Computed values

Crystal & Space group & Theory & Vibrational entropy (50 K) [J/(mol K)] & Vibrational entropy (100 K) [J/(mol K)] & Vibrational entropy (200 K) [J/(mol K)] & Vibrational entropy (298 K) [J/(mol K)] & Vibrational entropy (600 K) [J/(mol K)] & Vibrational entropy (1000 K) [J/(mol K)] \\
\hline
K2AuBi & Cmcm & r2SCAN+rVV10 & 52.4 & 105.6 & 169.6 & 208.8 & 278.0 & 328.8 \\
Ba3Hf2O5S2 & I4/mmm & r2SCAN & 32 & 107 & 240 & 338 & 533 & 682 \\
SrAgF4 & I4/mcm & r2SCAN & 17.4 & 55.2 & 124.2 & 175.2 & 273.6 & 348.6 \\
ordered Ba0.5Sr0.5As2 & Pm & r2SCAN+rVV10 & 17.4 & 48.3 & 92.4 & 120.6 & 171.9 & 210.0 \\
Hf2ZrN4 & Cmcm & r2SCAN & 9.8 & 36.4 & 91.0 & 138.6 & 242.9 & 327.6 \\
Ba4SnP4 & P4_2/nmc & r2SCAN+rVV10 & 60.3 & 150.3 & 278.1 & 361.8 & 514.8 & 628.2 \\
Mg2Ir5ZnB2 & P4/mbm & r2SCAN & 27 & 91 & 203 & 285 & 446 & 570 \\
ScV2O6 & Cm & r2SCAN+U & 10.8 & 37.8 & 103.5 & 162.0 & 292.5 & 400.5 \\
TiTaVO6 & P4_2nm & r2SCAN+U & 9.9 & 36.0 & 102.6 & 162.9 & 296.1 & 405.0 \\
Cs2AuH5 & I4mm & r2SCAN & 58.4 & 107.2 & 166.4 & 209.6 & 305.6 & 391.2 \\
CuFeSe2 & P-42m & r2SCAN & 19.6 & 54.4 & 109.2 & 146.0 & 213.6 & 264.4 \\
Hg2CdTe2Se & Cmc2_1 & r2SCAN+rVV10 & 82.8 & 156.0 & 249.6 & 307.2 & 410.4 & 486.6 \\
CsPaOS2 & P2_1/m & r2SCAN+rVV10 & 33.0 & 75.5 & 140.0 & 183.5 & 265.5 & 328.0 \\
Cu2HgSnS4 & Pmn21 & r2SCAN & 47.2 & 111.2 & 212.8 & 283.2 & 416.8 & 517.6 \\
Mg4Nb2O9 & P-3c1 & r2SCAN & 8 & 40 & 141 & 238 & 459 & 640 \\
Ba2Y(BO3)2Cl & P21/m & r2SCAN & 30 & 91 & 197 & 276 & 445 & 586 \\